formula, space group, functional, result
CsMnPuS3, "Cmcm, no. 63", r2SCAN+rVV10, volume of the conventional unit cell 673.2 Å³; number of atoms in the cell 24
BiCuSr, "P6_3/mmc, no. 194", r2SCAN meta-GGA, unit cell volume (Z = 2) 166.1 Å³
CaCo2O4, "Pnma, no. 62", r2SCAN meta-GGA, unit cell volume (28 atoms) 261.8 Å³; volume per atom 9.351 Å³
Ga2Ir2MnNiTi2, "P-4m2, no. 115", r2SCAN meta-GGA, cell volume (8 atoms) 111.4 Å³
IrMgZn4, "P6/mmm, no. 191", r2SCAN meta-GGA, conventional cell volume (6 atoms) 86.64 Å³
Ca4ClIIr2La, "I4/mcm, no. 140", r2SCAN meta-GGA, volume of the conventional unit cell (36 atoms) 996.8 Å³; volume per atom 27.69 Å³
C2Hf4PZn, "P-6m2, no. 187", DFT (PBEsol), unit-cell volume 123.2 Å³; number of atoms in the cell 8; volume per atom 15.39 Å³
CdGePSb, "R3m, no. 160", DFT (PBE), "conventional cell volume (hexagonal axes, 12 atoms) 339.5 Å³"
ordered CdSe0.8Te0.2, "R3m, no. 160", HSE06 hybrid DFT, unit cell volume (hexagonal axes) 906.2 Å³; number of atoms in the cell 30; volume per atom 30.21 Å³
La2Zn5In, Cmcm, r2SCAN meta-GGA, volume of the unit cell (32 atoms) 694.7 Å³
Al3FeSc4, "P4/mmm, no. 123", r2SCAN meta-GGA, unit-cell volume 148.5 Å³; number of atoms in the cell 8
Pd16S7, I-43m, r2SCAN meta-GGA, unit-cell volume (46 atoms) 725.9 Å³; volume per atom 15.78 Å³
Cl4Cs2I2Te, "I4/m, no. 87", sX-LDA, unit cell volume (Z = 2) 605.5 Å³
HIMgO, "Pnma, no. 62", r2SCAN+rVV10, unit-cell volume (16 atoms) 279.0 Å³
scheelite-type yttrium orthovanadate, "I4_1/a, no. 88", r2SCAN meta-GGA, cell volume V 283.4 Å³; number of formula units Z 4
ordered AlTe0.5S0.5, "P4/mmm, no. 123", WC, volume of the unit cell 85.79 Å³; number of atoms in the cell 4